Computed values

1. CH6N6O (P21/c): r²SCAN+rVV10 mean electron mass 7.10 electron masses
2. orthorhombic SrMnOS (Cmc21): DFT (r2SCAN) mean electron mass 0.94 electron masses
3. Na2GaF5 (P4/mmm): HISS mean electron mass 0.59 electron masses
4. cubic KMnCl3 (Pm-3m): DFT (PBEsol) (remark: doubtful) mean electron mass 2.60 electron masses